Formula & Symmetry & Functional & Remark & Hill Young's modulus EH [GPa] & Poisson's ratio (Hill) \\
\hline
Pb2SiO4 & No. 139 & WC & doubtful: the cell is unstable against strain in DFT & 76.63 & 0.374 \\